Computed values

* L10 RhV(101) surface, 4.3 Å film: PBEsol+DMFT max. long-lived d moment (PM state) 0.770 Bohr magnetons, largest instantaneous d-shell magnetic moment 2.062 Bohr magnetons, mass enhancement m*/m 1.572
* CuCdVO4 (Cmcm): r2SCAN stiffness coefficient c11 173 GPa, stiffness coefficient c12 67.6 GPa, stiffness coefficient c13 88.9 GPa, stiffness coefficient c22 139 GPa, stiffness coefficient c23 96.2 GPa, stiffness coefficient c33 283 GPa
* ditantalum silicide (Ta2Si) (#140), +2.4% biaxial strain in the (110) plane, other dimensions held: r2SCAN lowest q = 0 optical phonon frequency ν_opt (minus sign if imaginary) 95.83 cm⁻¹
* a-Zr-Si-Ti-Hf-O (cation ratio Zr:Si:Ti:Hf = 33:31:19:17): r²SCAN+rVV10 (remark: a learned potential made the glass) mass density (ρ) 4.86 g/cm³
* CsGaSe3 (Cc), +1.5% shear strain between [100] and [010]: AK13 hole effective mass (harmonic mean over directions) 3.329 m0
* Rh(110) on InGaSb2(100) [zincblende (110)]: r²SCAN+rVV10 d_min (film–substrate) 2.49 Å, interface dipole potential step ΔV 0.178 eV
* Co4As3S5 (R3): r2SCAN electron occupation of the 3d subshell per cobalt atom 7.8, Co 3d-band center vs. EF (occupied states) -2.40 eV, electron occupation of the 4s subshell per arsenic atom 1.7, As 4s-band center vs. EF (occupied states) -11.40 eV, electron occupation of the 4p subshell per arsenic atom 3.3, As 4p-band center vs. EF (occupied states) -4.27 eV
* In3GaP4 (P-43m): r2SCAN stiffness coefficient c11 106 GPa, stiffness coefficient c12 55.2 GPa, stiffness coefficient c44 50.5 GPa
* P4N6O (#58): MACE-MPA-0 (machine-learned potential) V/N 13.4 Å^3/atom
* Ra2HgSb2 (Ibam): r²SCAN+rVV10 V/N 40.2 Å^3/atom
* Cu11O16As2 (#2): r2SCAN magnetization M 0.03 μB per atom
* SnBa4Sb4 (#137): r²SCAN+rVV10 ΔHf -1.08 eV per atom
* Rb3AgSe2O8 (#164): r2SCAN electron occupation of the 4p subshell per rubidium atom 6.0, VBM-referenced center of mass of the occupied Rb 4p partial DOS -8.73 eV, electron occupation of the 4d subshell per silver atom 9.9, VBM-referenced center of mass of the occupied Ag 4d partial DOS -0.96 eV, electron occupation of the 4p subshell per selenium atom 1.4, VBM-referenced center of mass of the occupied Se 4p partial DOS -5.54 eV
* NaYOS (#166): r2SCAN calculated density 3.686 g/cm³, average distance from each atom to its closest neighbor 2.390 Å, a-axis lattice constant 3.977 Å, lattice constant c 31.56 Å, ⟨dNN⟩ (Na site, 7-fold coordination) 2.796 Å
* Ga2Ag6Ca (#123): r2SCAN bulk modulus B0 81 GPa
* TlNdS2 (R-3m): r2SCAN r2SCAN high-frequency relative permittivity 6.67